| Formula | Space group | Method | Result |
|---|---|---|---|
| Au1 Cu1 Ge1 S4 Zn1 | I-4, No. 82 | r²SCAN0 | unit-cell volume 315.4 Å³; number of atoms in the cell 16; volume per atom 19.71 Å³ |
| Ge1 O7 W2 | P2<sub>1</sub>, No. 4 | r²SCAN+U+rVV10 | volume of the conventional unit cell 434.4 Å³; number of formula units Z 4; volume per atom 10.86 Å³ |
| PbS<sub>2</sub> (lead(IV) sulfide) | P6<sub>3</sub>mc, No. 186 | vdW-DF-cx | cell volume 139.0 Å³; number of formula units Z 2 |
| Cd1 Pb3 Te4 | R-3m, No. 166 | DFT (r2SCAN) | unit cell volume (hexagonal axes, Z = 3) 793.4 Å³ |
| brookite TiO2 | Pbca | Buckingham (force field) | conventional cell volume (Z = 8) 253.6 Å³ |
| Ta2CrCu | P4/mmm | PET-OMat-S (machine-learned potential) | unit-cell volume (4 atoms) 60.13 Å³ |
| Nb1 Rb1 Se2 | P6<sub>3</sub>/mmc, No. 194 | r²SCAN+rVV10 | volume of the unit cell (Z = 2) 190.1 Å³; volume per atom 23.76 Å³ |
| B2 Fe1 Ir4 Sc2 Ti1 | P4/mbm, No. 127 | DFT (r2SCAN) | volume of the conventional unit cell (20 atoms) 260.2 Å³ |